Calculated properties

crystal, space group, method, result
ErRhSn, P-62m, r2SCAN, unit cell volume (9 atoms) 184.0 Å³; volume per atom 20.44 Å³
Li12 O14 P4 S2, Cm, r²SCAN+rVV10, unit cell volume (Z = 2) 677.8 Å³; volume per atom 10.59 Å³
TlAlTe2, C2/m, r²SCAN+rVV10, unit cell volume (Z = 4) 514.9 Å³
Mo1 P2 Re1, P-3m1, SevenNet-l3i5 (machine-learned potential), unit cell volume 57.76 Å³; number of atoms in the cell 4
B2 Mn1 O4, C2/c, r²SCAN+U+rVV10, unit cell volume (Z = 4) 233.8 Å³
In2 Mg1 O6 Sn1, P-3m1, r²SCAN+D3(BJ), unit cell volume 126.6 Å³; number of formula units Z 1; volume per atom 12.66 Å³
Cr1 Cu4, C2/m, HSE06, unit cell volume 118.2 Å³; number of formula units Z 2
ordered AlTe0.5Se0.5, P63mc, vdW-DF-C09, unit cell volume 224.2 Å³; number of atoms in the cell 8
C1 Sb1 Sc3, Pm-3m, r²SCAN+rVV10, unit cell volume 91.15 Å³; number of formula units Z 1; volume per atom 18.23 Å³
Au2RuMoO6, P3, r²SCAN+U, unit cell volume (60 atoms) 802.2 Å³
ordered RbBa1.5Sr1.5, R3m, PBE, "unit cell volume (hexagonal axes, 24 atoms) 1562 Å³; volume per atom 65.08 Å³"
CaHfSb2S2, P4mm, PBE, unit cell volume 141.2 Å³; number of formula units Z 1
Fe4 Ni1 Pt3, Pmmm, LDA, unit cell volume (Z = 1) 98.98 Å³
As1 Pt4 S7, P2/m, r2SCAN, unit cell volume (24 atoms) 479.3 Å³
SnS2, I-42d, LDA, unit cell volume (12 atoms) 299.5 Å³; volume per atom 24.95 Å³
Li1 Mo1 O4 Rb1, P31c, PET-MAD-S 1.6 (machine-learned potential), unit cell volume (Z = 2) 250.1 Å³
ordered Al2Zr0.5Hf0.5O5, Amm2, PBEsol, unit cell volume 356.7 Å³; number of atoms in the cell 32
In2 Pd1 Rh1 Ti2 Zn2, P-4m2, r2SCAN, unit cell volume 128.7 Å³; number of formula units Z 1; volume per atom 16.09 Å³
LiScTiO4, Ima2, r2SCAN, unit cell volume 317.0 Å³; number of formula units Z 4
BaAuSiGe2, I4mm, HSEsol+SOC, unit cell volume 209.9 Å³; number of atoms in the cell 10; volume per atom 20.99 Å³
As1 Ir1, F-43m, r²SCAN+rVV10, unit cell volume 161.9 Å³; number of formula units Z 4
K3 Nb1 Se4, Pnma, r²SCAN+rVV10, unit cell volume 1020 Å³; number of atoms in the cell 32; volume per atom 31.88 Å³
Al1 Ga1 Ta1 Zn1, I-4m2, PBEsol, unit cell volume 121.8 Å³; number of formula units Z 2
B1 Pd1, Cmcm, PBEsol, unit cell volume 81.12 Å³; number of atoms in the cell 8